DFT results

Compound  Symmetry  Theory  Remark  net magnetization [μB/atom]  experimental value
Ca6NiCdSn  Immm  r2SCAN  -  0.00  -
ThIr2Sn2  #129  r2SCAN  -  0.00  -
Rb4N5(N3)I2  Amm2  r²SCAN+rVV10  -  0.00  -
BaAg2Zn  P4mm  r2SCAN  -  0.00  -
MgCo4P  #160  r2SCAN  -  0.92  -
FeTcO3  #62  r²SCAN+U  -  0.00  -
KInS2  #166  HSE06+D3  -  0.00  -
FeCr2O4  Fd-3m  PBE  -  0.29  saturation moment per atom = 0.12 μB (spinel, 4.2 K, at 10 kOe)
AgSbTe2  #156  HSE06  -  0.00  -
Nb5GaB2  #140  r2SCAN  -  0.00  -
Pb2MgF6  #156  r²SCAN+rVV10  -  0.00  -
MgNb2N  #194  r²SCAN+rVV10  -  0.00  -
Sr2PaP2  #166  PBE  -  0.00  -
Y2BiI  P4/mmm  r2SCAN  -  0.00  -
HfTaVO6  P312  PBE  -  0.00  -
YbNiAl  #189  r2SCAN  -  0.00  -
OsOF3  #9  r²SCAN+rVV10  -  0.00  -
K3WO3F3  #146  r²SCAN+rVV10  -  0.00  -
Bi2Mn3O9  #10  r²SCAN+U  the magnetic order is undecided  0.64  -
ScAl(PO4)2  #119  r2SCAN  -  0.00  -
CaNiSi2  #63  r²SCAN+rVV10  -  0.00  -
Ta3CAs  #63  r2SCAN  -  0.00  -
YNi  #63  r2SCAN  -  0.00  -
cubic CsGeCl3  -  r²SCAN+rVV10  -  0.00  -
Ca2B6O11  #5  PBE  -  0.00  -
(S4Br2)(BBr3)2  #1  r²SCAN+D4  -  0.00  -
Zn3MnO4  #156  r²SCAN+U+rVV10  -  0.00  -
IrTe2  P-3m1  r2SCAN  -  0.00  -
WMoO6  Pc  r2SCAN  -  0.00  -
SrNiSi  #129  r²SCAN+rVV10  -  0.00  -
layered perovskite K2NiF4  -  r²SCAN+U  -  0.00  -
LiBeBN2  I-4m2  r²SCAN+rVV10  -  0.00  -